compound & symmetry & case & method & formation energy with Fermi level in mid gap [eV] \\
\hline
GaAl2N3 (gallium aluminum nitride) & Cc & Al self-interstitial, in the growth that favours it most & r2SCAN with HSE06 band edges & 5.67 \\